Computed values

Calculations on intermetallic NiIr$_{2}$Cu in No. 12 with r2SCAN yield a distance between the nearest iridium and copper atoms of 2.58 Å and a distance between the nearest nickel and iridium atoms of 2.58 Å. With r²SCAN shifted to the HSE06 gap, we obtain for Bi$_{10}$Mo$_{3}$O$_{24}$ (bismuth molybdenum oxide) in No. 5 a photon energy hν at the 1 per micron onset of direct absorption of 3.92 eV, a calculated onset–gap separation (E$_{onset}$ − E$_{gap}$) of 0.10 eV, a photon energy hν at the 10 per micron onset of direct absorption of 4.21 eV, an absorption coefficient at 589 nm from direct transitions of 0.00 per μm and an ideal solar conversion efficiency of a 0.5 micron thick PV cell without phonon-assisted absorption of 0.1 %. Calculations on Cr1 O5 P1 Zn1 in No. 15 with r²SCAN+U yield an average spin moment m$_{s}$ per Cr site including the moments it induces of 3 μ_B. With r2SCAN, we obtain for Ga2 Mn1 S3 Se1 in No. 1 an average Bader volume of Mn of 14.5 Å³, an average Bader volume of Ga of 13.0 Å³, an average Bader volume of Se of 31.8 Å³ and an average Bader volume of S of 28.8 Å³.